Y2MgVO6 in R-3 was studied in r²SCAN+U, where its magnetic Curie temperature equals 19 K, its mean-field critical temperature equals 25 K, its paramagnetic Curie–Weiss temperature equals 25 K, its total magnon bandwidth W_mag equals 20 meV, its Dsw equals 59 meV Å² and its exchange constant A equals 0.21 pJ/m.
Within r²SCAN, YZnSn2 in P4/nmm is found to have a calculated Eg of 0.00 eV.
C10H6CaN4O4 in I41/amd was studied in r²SCAN+rVV10, where its energy above hull (E_hull) equals 218 meV per atom, its atomization energy per atom equals 5.46 eV atom⁻¹ and its ρ equals 1.77 g/cc.
AgCu3Ga3 in I4mm was studied in PBEsol, where its min. optical phonon freq. at Γ (imag. as negative) equals 68.05 cm^-1.
Interstitial B in Zr2Si in I4/mcm was studied in r²SCAN, where its interstitial boron binding energy equals -1.43 eV, its volume occupied by a single inserted B atom equals 10.0 Å3 and its total magnetic moment of the cell with one extra B atom relative to the pristine cell equals 0.00 Bohr magnetons.
Within HSE06, Mg4ZnAl3Cr4S16 in P2/m (remark: the magnetic order is undecided) is found to have a total magnetic moment per atom of 0.00 Bohr magnetons per atom.
Hf5CoZn4(110) in P4/mmm (6.8-Å-thick slab) was studied in LDA, where its electronic density of states near the Fermi level (within about 0.2 eV) equals 1.019 states/eV per atom.
Within r²SCAN, Bi2Cd2O7 in Fd-3m is found to have a mean atomic volume of 13.9 Å³ per atom.